Simulation summary

Calculations on tetragonal hafnium oxide with PBEsol yield a unit cell volume of 65.38 Å³ and a number of formula units Z of 2.